Calculated properties

| crystal | space group | theory | remark | result | expt. |
|---|---|---|---|---|---|
| Sr<sub>2</sub>CaNpO<sub>6</sub> | P2<sub>1</sub>/c | r2SCAN | - | energy above hull (E<sub>hull</sub>) 0.0 meV atom⁻¹; E<sub>coh</sub> per atom 6.01 eV atom⁻¹; calculated density 6.05 g/cc; spin-orbit-corrected formation energy per atom -3.337 eV atom⁻¹ | - |
| BaCe<sub>2</sub>AgS<sub>5</sub> | I4/mcm | r2SCAN | - | energy above hull (E<sub>hull</sub>) 30 meV atom⁻¹; E<sub>coh</sub> per atom 5.01 eV atom⁻¹; calculated density 5.29 g/cc | - |
| YSeBr | Pmmn | r2SCAN+rVV10 | - | energy above hull (E<sub>hull</sub>) 0.0 meV atom⁻¹; E<sub>coh</sub> per atom 5.02 eV atom⁻¹; calculated density 4.48 g/cc | - |
| La<sub>2</sub>NiPdO<sub>6</sub> | C2/m | r2SCAN+U | - | energy above hull (E<sub>hull</sub>) 9 meV atom⁻¹; calculated density 7.32 g/cc | - |
| calcium selenogallate (CaGa<sub>2</sub>Se<sub>4</sub>) | Fddd | r2SCAN | - | energy above hull (E<sub>hull</sub>) 0.0 meV atom⁻¹; E<sub>coh</sub> per atom 3.73 eV atom⁻¹; calculated density 4.62 g/cc | density 4.68 g/cm³ (BaIn2Se4 type, directly measured density) |
| SiH | P-3m1 | r2SCAN+rVV10 | - | energy above hull (E<sub>hull</sub>) 49 meV atom⁻¹; E<sub>coh</sub> per atom 3.53 eV atom⁻¹; calculated density 1.49 g/cc | - |
| In<sub>3</sub>NpCl<sub>7</sub> | Cm | r2SCAN+rVV10 | - | energy above hull (E<sub>hull</sub>) 102 meV atom⁻¹; E<sub>coh</sub> per atom 3.56 eV atom⁻¹; calculated density 4.29 g/cc; spin-orbit-corrected formation energy per atom -1.544 eV atom⁻¹ | - |
| Mg<sub>3</sub>Co<sub>3</sub>(AsO<sub>4</sub>)<sub>4</sub> | P2<sub>1</sub>/c | r2SCAN+U | - | energy above hull (E<sub>hull</sub>) 38 meV atom⁻¹; calculated density 4.24 g/cc | - |
| LiTlSrO<sub>3</sub> | P2<sub>1</sub>/m | r2SCAN | - | energy above hull (E<sub>hull</sub>) 27 meV atom⁻¹; E<sub>coh</sub> per atom 4.17 eV atom⁻¹; calculated density 6.91 g/cc; spin-orbit-corrected formation energy per atom -1.826 eV atom⁻¹ | - |
| K2Ca2NpO6 | C2/m | r2SCAN+U | - | energy above hull (E<sub>hull</sub>) 22 meV atom⁻¹; calculated density 4.31 g/cc | - |
| Rb2CdCl3F | Immm | r2SCAN+rVV10 | - | energy above hull (E<sub>hull</sub>) 22 meV atom⁻¹; E<sub>coh</sub> per atom 3.29 eV atom⁻¹; calculated density 3.60 g/cc | - |
| RbFe(CO<sub>3</sub>)<sub>2</sub> | R-3 | r2SCAN+U | - | energy above hull (E<sub>hull</sub>) 0.0 meV atom⁻¹; calculated density 3.32 g/cc | - |
| CoGa2S4 | I-42m | r2SCAN | - | energy above hull (E<sub>hull</sub>) 6 meV atom⁻¹; E<sub>coh</sub> per atom 3.91 eV atom⁻¹; calculated density 3.77 g/cc | - |
| PdNbI<sub>6</sub> | C2/m | r2SCAN+rVV10 | - | energy above hull (E<sub>hull</sub>) 46 meV atom⁻¹; E<sub>coh</sub> per atom 2.91 eV atom⁻¹; calculated density 5.50 g/cc; spin-orbit-corrected formation energy per atom -0.403 eV atom⁻¹ | - |
| C6H4N3NaO3S | P21/c | r2SCAN+rVV10 | - | energy above hull (E<sub>hull</sub>) 307 meV atom⁻¹; E<sub>coh</sub> per atom 4.94 eV atom⁻¹; calculated density 1.75 g/cc | - |
| BiMg<sub>2</sub>MnO<sub>6</sub> | Cmcm | r2SCAN+U | - | energy above hull (E<sub>hull</sub>) 135 meV atom⁻¹; calculated density 5.20 g/cc; spin-orbit-corrected formation energy per atom -2.001 eV atom⁻¹ | - |
| Dy2GeTaN5 | Cmc21 | r2SCAN | 4f levels left out | energy above hull (E<sub>hull</sub>) 0.0 meV atom⁻¹; calculated density 9.96 g/cc; spin-orbit-corrected formation energy per atom -1.328 eV atom⁻¹ | - |
| C<sub>13</sub>H<sub>13</sub>IO<sub>4</sub>S | P-1 | r2SCAN+rVV10 | - | energy above hull (E<sub>hull</sub>) 234 meV atom⁻¹; E<sub>coh</sub> per atom 4.80 eV atom⁻¹; calculated density 1.92 g/cc; spin-orbit-corrected formation energy per atom -0.223 eV atom⁻¹ | - |
| C<sub>30</sub>H<sub>26</sub>F<sub>8</sub>N<sub>4</sub>O<sub>2</sub> | P-1 | r2SCAN+rVV10 | - | energy above hull (E<sub>hull</sub>) 325 meV atom⁻¹; E<sub>coh</sub> per atom 4.95 eV atom⁻¹; calculated density 1.64 g/cc | - |
| CsKYb<sub>2</sub>P<sub>2</sub> | P4mm | r2SCAN+rVV10 | - | energy above hull (E<sub>hull</sub>) 67 meV atom⁻¹; E<sub>coh</sub> per atom 3.18 eV atom⁻¹; calculated density 5.04 g/cc; spin-orbit-corrected formation energy per atom -0.949 eV atom⁻¹ | - |
| SrSnIrO<sub>6</sub> | P-31c | r2SCAN | - | energy above hull (E<sub>hull</sub>) 29 meV atom⁻¹; E<sub>coh</sub> per atom 4.93 eV atom⁻¹; calculated density 6.29 g/cc; spin-orbit-corrected formation energy per atom -1.692 eV atom⁻¹ | - |
| schafarzikite-type NiSb<sub>2</sub>O<sub>4</sub> | - | r2SCAN+U | - | energy above hull (E<sub>hull</sub>) 0.0 meV atom⁻¹; calculated density 5.75 g/cc; spin-orbit-corrected formation energy per atom -1.439 eV atom⁻¹ | - |
| C13H6CrO5 | P-1 | r2SCAN+rVV10 | - | energy above hull (E<sub>hull</sub>) 391 meV atom⁻¹; E<sub>coh</sub> per atom 5.58 eV atom⁻¹; calculated density 1.83 g/cc | - |
| lanthanum yttriate (LaYO<sub>3</sub>) | Ibca | r2SCAN | - | energy above hull (E<sub>hull</sub>) 32 meV atom⁻¹; E<sub>coh</sub> per atom 7.06 eV atom⁻¹; calculated density 5.51 g/cc | - |
| EuScO<sub>3</sub> | Pnma | r2SCAN | - | energy above hull (E<sub>hull</sub>) 5 meV atom⁻¹; E<sub>coh</sub> per atom 6.44 eV atom⁻¹; calculated density 6.44 g/cc | - |
| AgMnF4 | P21/c | r2SCAN+U | - | energy above hull (E<sub>hull</sub>) 0.0 meV atom⁻¹; calculated density 5.08 g/cc | - |
| MgSnTeO6 | P-31c | r2SCAN | - | energy above hull (E<sub>hull</sub>) 67 meV atom⁻¹; E<sub>coh</sub> per atom 4.46 eV atom⁻¹; calculated density 5.77 g/cc; spin-orbit-corrected formation energy per atom -1.750 eV atom⁻¹ | - |
| CsYMnS3 | Cmcm | r2SCAN+rVV10 | - | energy above hull (E<sub>hull</sub>) 0.0 meV atom⁻¹; E<sub>coh</sub> per atom 4.81 eV atom⁻¹; calculated density 3.79 g/cc | - |
| RbCu<sub>2</sub>IBr<sub>2</sub> | P2<sub>1</sub>/m | r2SCAN+rVV10 | - | energy above hull (E<sub>hull</sub>) 0.0 meV atom⁻¹; E<sub>coh</sub> per atom 3.10 eV atom⁻¹; calculated density 4.88 g/cc; spin-orbit-corrected formation energy per atom -0.842 eV atom⁻¹ | - |
| Hg2Cd2ZnTe5 | I-4m2 | r2SCAN+rVV10 | - | energy above hull (E<sub>hull</sub>) 11 meV atom⁻¹; E<sub>coh</sub> per atom 2.20 eV atom⁻¹; calculated density 6.63 g/cc; spin-orbit-corrected formation energy per atom -0.369 eV atom⁻¹ | - |
| Cs3WF8 | I-42m | r2SCAN+U | - | energy above hull (E<sub>hull</sub>) 0.0 meV atom⁻¹; calculated density 5.28 g/cc | - |
| CoZrSbO6 | P42nm | r2SCAN+U | - | energy above hull (E<sub>hull</sub>) 79 meV atom⁻¹; calculated density 5.87 g/cc; spin-orbit-corrected formation energy per atom -2.184 eV atom⁻¹ | - |